{"formula": "Sr3NiInO6", "sg": "P2_1/c", "xc": "DFT-HSE06", "largest absolute integrated magnetization in any Ni atomic sphere [μB]": 0.89}
{"formula": "KMgNiAtO6", "sg": "P312", "xc": "DFT-HSE06", "largest absolute integrated magnetization in any Ni atomic sphere [μB]": 1.72}
{"formula": "NaOsO4", "sg": "I41/a", "xc": "DFT-HSE06", "largest absolute integrated magnetization in any Os atomic sphere [μB]": 0.31}
{"formula": "tungsten(V) oxytrichloride", "sg": "P4_2/mnm", "xc": "DFT-HSE06", "largest absolute integrated magnetization in any W atomic sphere [μB]": 0.39}
{"formula": "NaUI4Br2", "sg": "C2", "xc": "DFT-HSE06", "largest absolute integrated magnetization in any U atomic sphere [μB]": 1.28}
{"formula": "ordered Sr2.5Ca1.5Mn3FeO12", "sg": "Pm", "xc": "DFT-HSE06", "largest absolute integrated magnetization in any Fe atomic sphere [μB]": 3.46, "largest absolute integrated magnetization in any Mn atomic sphere [μB]": 2.67}
{"formula": "LiFe3O4", "sg": "P-1", "xc": "DFT-HSE06", "largest absolute integrated magnetization in any Fe atomic sphere [μB]": 3.98}
{"formula": "Sr2Ir3O9", "sg": "I23", "xc": "DFT-HSE06", "largest absolute integrated magnetization in any Ir atomic sphere [μB]": 0.31}
{"formula": "CrVO4", "sg": "Imma", "experimental value": "CrVO4 (CrVO4 type, Cmcm): ordered moment 2.1 μB (for Cr, neutron diffraction)", "xc": "DFT-HSE06", "largest absolute integrated magnetization in any Cr atomic sphere [μB]": 2.41}
{"formula": "Cs4IrO6", "sg": "R-3c", "xc": "DFT-HSE06", "largest absolute integrated magnetization in any Ir atomic sphere [μB]": 0.40, "largest absolute integrated magnetization in any O atomic sphere [μB]": 0.29}
{"formula": "Ce4MgTi3O12", "sg": "P-1", "xc": "DFT-HSE06", "largest absolute integrated magnetization in any Ce atomic sphere [μB]": 0.95, "largest absolute integrated magnetization in any Ti atomic sphere [μB]": 0.65}
{"formula": "Mg2MnSbO6", "sg": "P2_1/m", "xc": "DFT-HSE06", "largest absolute integrated magnetization in any Mn atomic sphere [μB]": 3.34}
{"formula": "PrPd2O4", "sg": "I4_1/a", "xc": "DFT-HSE06", "remark": "4f moments left out", "largest absolute integrated magnetization in any Pd atomic sphere [μB]": 0.33}
{"formula": "CsTi2Br7", "sg": "P2_1/m", "xc": "DFT-HSE06", "largest absolute integrated magnetization in any Ti atomic sphere [μB]": 0.83}
{"formula": "MgRhF6", "sg": "C2/m", "xc": "DFT-HSE06", "largest absolute integrated magnetization in any Rh atomic sphere [μB]": 0.61}
{"formula": "KMgFe(PO4)2", "sg": "P2_1/c", "xc": "DFT-HSE06", "largest absolute integrated magnetization in any Fe atomic sphere [μB]": 3.98}